Computed values

CaFe2O4-type strontium yttrium oxide(001), terminated by O over O and Sr by r2SCAN → height of occupied surface states above the valence-band maximum (VBM) 0.23 eV, energy separation of unfilled surface states below the conduction-band bottom 0.43 eV, half the trace of the surface stress tensor (tensile positive) -0.3 N/m
rock-salt barium selenide, K at the Ba position, in the growth limit that most favours this defect by r2SCAN+rVV10 with HSE06 band edges (remark: further charges may be stable) → formation energy (E<sub>F</sub> = E<sub>g</sub>/2) -0.08 eV